Computed values

compound	symmetry	method	computed E_gap [eV]
HgBrF	Pmmn	r²SCAN+D4	1.32